First-principles data

When tetragonal SnBe₂SiAs₄ (space group I4̄, No. 82) is calculated with harmonic phonons in HSE06 (as a correction to r2SCAN's), the vibrational entropy at 298 K by HSE06 is 202.4 J/(mol K), the harmonic heat capacity at 298 K by HSE06 is 168.0 J/(mol K), the ratio of the lowest phonon gap's upper edge to its lower (1 if there is no gap) by HSE06 is 1.03, the highest phonon at Γ without the LO shift by HSE06 is 561 cm⁻¹, the most imaginary phonon (negative, or 0 if there is none) by HSE06 is 0 cm⁻¹ and the lowest optical phonon at Γ (negative if imaginary) by HSE06 is 101 cm⁻¹. We ran r2SCAN on tetragonal ZnPd₆La (space group P4/mmm, No. 123) and found that its energy above hull is 64 meV/atom, its cohesive energy is 4.29 eV/atom, its states at Fermi level is 0.73 per eV per atom, its unenhanced Sommerfeld coefficient is 13.68 mJ/(mol K²) and its density is 10.52 g/cm³. We ran r2SCAN+rVV10 on monoclinic CH₃NH₃AsO₂·H₂O (space group P2₁, No. 4) and found that its vibrational entropy (50 K) is 21 J/(mol K), its vibrational entropy (100 K) is 60 J/(mol K), its vibrational entropy (200 K) is 126 J/(mol K), its vibrational entropy (298 K) is 179 J/(mol K), its vibrational entropy (600 K) is 304 J/(mol K) and its vibrational entropy (1000 K) is 427 J/(mol K). When hexagonal Cu₂TiP₂ (space group P6₃/mmc, No. 194) is calculated with r2SCAN, the energy above hull is 67 meV/atom, the cohesive energy is 4.39 eV/atom, the states at Fermi level is 0.38 per eV per atom, the unenhanced Sommerfeld coefficient is 4.50 mJ/(mol K²) and the density is 5.49 g/cm³. When the (110) facet of monoclinic AuFeSb₄ (space group P2/m, No. 10) (6.3 Å thin film) is calculated with PBEsol+DMFT, the electronic heat capacity coefficient γ is 9.318 mJ/(mol K²). We ran PET-OMat, harmonic, on a structure that the potential relaxed and DFT didn't on Ti4CoIr (space group Cmmm) and found that its ratio of the lowest phonon gap's upper edge to its lower (1 if there is no gap) by a learned potential is 1, its zero-point energy by a learned potential is 37.0 meV per atom and its vibrational entropy at 298 K by a learned potential is 172.8 J/(mol K). When trigonal Pb₂VTiS₈ (space group P3̄m1, No. 164) is calculated with PBEsol+DMFT, the electronic heat capacity coefficient γ is 60.05 mJ/(mol K²). When cubic AlCr₃ (space group Pm3̄n, No. 223) is calculated with r2SCAN, the energy above hull is 141 meV/atom, the cohesive energy is 3.51 eV/atom, the states at Fermi level is 0.37 per eV per atom, the unenhanced Sommerfeld coefficient is 3.44 mJ/(mol K²) and the density is 5.23 g/cm³. When a-As₁₁Ge₁₁Se₆₂Te₁₆ is calculated with r2SCAN+rVV10 (remark: a learned potential made the glass), the vibrational entropy at 300 K is 5.23 k_B per atom and the zero-point energy is 24.9 meV/atom. When monoclinic VCaF₅ (space group C2/c, No. 15) is calculated with r2SCAN+U, the isochoric heat capacity (50 K) is 28.7 J/(mol K), the isochoric heat capacity (100 K) is 72.1 J/(mol K), the isochoric heat capacity (200 K) is 123.2 J/(mol K), the isochoric heat capacity (298 K) is 145.6 J/(mol K), the isochoric heat capacity (600 K) is 165.9 J/(mol K) and the isochoric heat capacity (1000 K) is 171.5 J/(mol K). We ran r2SCAN on trigonal Cd₂KF₆ (space group P3̄1m, No. 162) and found that its energy above hull is 93 meV/atom, its cohesive energy is 3.17 eV/atom, its states at Fermi level is 0.53 per eV per atom, its unenhanced Sommerfeld coefficient is 11.25 mJ/(mol K²) and its density is 3.90 g/cm³. When monoclinic Pd₃NiHf₃As₄ (space group Pm, No. 6) is calculated with r2SCAN, the isochoric heat capacity (50 K) is 94 J/(mol K), the isochoric heat capacity (100 K) is 189 J/(mol K), the isochoric heat capacity (200 K) is 246 J/(mol K), the isochoric heat capacity (298 K) is 262 J/(mol K), the isochoric heat capacity (600 K) is 271 J/(mol K) and the isochoric heat capacity (1000 K) is 273 J/(mol K). When tetragonal WTi₂CN₂ (space group I4mm, No. 107) (at 8 GPa) is calculated with PBEsol+DMFT, the electronic heat capacity coefficient γ is 5.958 mJ/(mol K²). When monoclinic Zn₂Au₄La₃ (space group C2/m, No. 12) is calculated with r2SCAN, the energy above hull is 0.0 meV/atom, the cohesive energy is 3.96 eV/atom, the states at Fermi level is 0.70 per eV per atom, the unenhanced Sommerfeld coefficient is 14.76 mJ/(mol K²), the density is 10.46 g/cm³ and the formation energy with spin-orbit coupling is -0.822 eV/atom. When Zr2TaNbGe2 (space group Immm) is calculated with PBEsol+DMFT, the electronic heat capacity coefficient γ is 6.858 mJ/(mol K²). We ran r2SCAN on cubic Al₂Cu₆Ca₃ (space group Im3̄m, No. 229) and found that its energy above hull is 48 meV/atom, its cohesive energy is 3.53 eV/atom, its states at Fermi level is 0.56 per eV per atom, its unenhanced Sommerfeld coefficient is 14.6 mJ/(mol K²) and its density is 4.70 g/cm³. When orthorhombic AuPt₂Mg₆ (space group Immm, No. 71) is calculated with r2SCAN, the energy above hull is 75 meV/atom, the cohesive energy is 3.37 eV/atom, the states at Fermi level is 0.30 per eV per atom, the unenhanced Sommerfeld coefficient is 6.30 mJ/(mol K²), the density is 6.53 g/cm³ and the formation energy with spin-orbit coupling is -0.574 eV/atom. We ran r2SCAN on orthorhombic InCo₂Gd (space group Pmma, No. 51) and found that its energy above hull is 38 meV/atom, its cohesive energy is 4.24 eV/atom, its states at Fermi level is 0.60 per eV per atom, its unenhanced Sommerfeld coefficient is 5.64 mJ/(mol K²) and its density is 8.79 g/cm³. We ran PBEsol on cubic PtSi₂ (space group Fm3̄m, No. 225) and found that its mean linear thermal expansion coefficient at 300 K is 8.240 10⁻⁶/K, its mean Grüneisen parameter at 300 K is 1.777, its heat capacity at constant pressure at 300 K is 67.83 J/(mol K) and its entropy at 298.15 K is 80.58 J/(mol K). We ran PBEsol+DMFT on SrRu2O6 (space group P-31m) and found that its electronic heat capacity coefficient γ is 9.360 mJ/(mol K²). We ran PBEsol+DMFT on cubic GaCoRuTa (space group F4̄3m, No. 216) and found that its electronic heat capacity coefficient γ is 17.544 mJ/(mol K²). We ran r2SCAN, harmonic on MnRu2Ga3 (space group P-3m1) and found that its ratio of the lowest phonon gap's upper edge to its lower (1 if there is no gap) by r2SCAN is 1, its zero-point energy by r2SCAN is 32.0 meV per atom and its vibrational entropy at 298 K by r2SCAN is 192.0 J/(mol K). When 2H-NbLiS₂ is calculated with r2SCAN, the vibrational entropy (50 K) is 2.8 J/(mol K), the vibrational entropy (100 K) is 16.4 J/(mol K), the vibrational entropy (200 K) is 53.6 J/(mol K), the vibrational entropy (298 K) is 85.2 J/(mol K), the vibrational entropy (600 K) is 149.6 J/(mol K) and the vibrational entropy (1000 K) is 199.2 J/(mol K). When a-Zr₀.₅₇Al₀.₂₇Y₀.₁₆OxNy (N/(N+O) = 0.1) is calculated with r2SCAN+rVV10 (remark: a learned potential made the glass), the vibrational entropy at 300 K is 2.14 k_B per atom and the zero-point energy is 72.4 meV/atom. When CrCo2Rh (space group I-4m2) is calculated with r2SCAN, the energy above hull is 124 meV/atom, the cohesive energy is 4.55 eV/atom, the states at Fermi level is 0.72 per eV per atom, the unenhanced Sommerfeld coefficient is 6.84 mJ/(mol K²) and the density is 9.25 g/cm³. When cubic ZnRh (space group Pm3̄m, No. 221) is calculated with r2SCAN, the vibrational entropy (50 K) is 5.4 J/(mol K), the vibrational entropy (100 K) is 20.4 J/(mol K), the vibrational entropy (200 K) is 47.0 J/(mol K), the vibrational entropy (298 K) is 65.2 J/(mol K), the vibrational entropy (600 K) is 99.0 J/(mol K) and the vibrational entropy (1000 K) is 124.2 J/(mol K). When tetragonal TiWO₄ (space group I4₁md, No. 109) (+2.4% biaxial strain parallel to (001), zero out-of-plane strain) is calculated with PBEsol+DMFT, the electronic heat capacity coefficient γ is 9.270 mJ/(mol K²). We ran self-consistent phonons (a learned potential corrected by r2SCAN, on DFT's structure as the potential relaxed it when warm) on tetragonal Nb₅Sr₂O₉ (space group P4/mmm, No. 123) (temperature: 300) and found that its vibrational entropy at 300 K by SCPH in a potential corrected to r2SCAN is 350 J/(mol K) and its anharmonicity σ, without zero-point motion, at 300 K by SCPH in a potential corrected to r2SCAN is 0.18. We ran r2SCAN on trigonal In₂VTi₃N₂ (space group P3m1, No. 156) and found that its energy above hull is 38 meV/atom, its cohesive energy is 5.22 eV/atom, its states at Fermi level is 0.46 per eV per atom, its unenhanced Sommerfeld coefficient is 8.64 mJ/(mol K²) and its density is 6.69 g/cm³. We ran PBEsol+DMFT at 600 K with a fixed double counting on tetragonal Co₅SiB₂ (space group I4/mcm, No. 140) and found that its magnetic ions' share of the states at the poorer edge of the gap by DMFT, taken as 0 if there is no gap or a wide band sets it is 0.00 % and its electronic heat capacity coefficient by DMFT is 39.44 mJ/(mol K²). When La2IrCuC (space group P4/mmm) is calculated with r2SCAN, the energy above hull is 63 meV/atom, the cohesive energy is 5.72 eV/atom, the states at Fermi level is 0.36 per eV per atom, the unenhanced Sommerfeld coefficient is 4.25 mJ/(mol K²), the density is 8.29 g/cm³ and the formation energy with spin-orbit coupling is -0.420 eV/atom. We ran r2SCAN on cubic gadolinium gallium garnet (Gd3Ga5O12) (space group Ia3̄d, No. 230) and found that its isochoric heat capacity (50 K) is 54 J/(mol K), its isochoric heat capacity (100 K) is 154 J/(mol K), its isochoric heat capacity (200 K) is 304 J/(mol K), its isochoric heat capacity (298 K) is 384 J/(mol K), its isochoric heat capacity (600 K) is 464 J/(mol K) and its isochoric heat capacity (1000 K) is 486 J/(mol K). In experiments on Gd3Ga5O12 (Ia-3d), the heat capacity is 384 J/(mol K) (garnet, single crystal).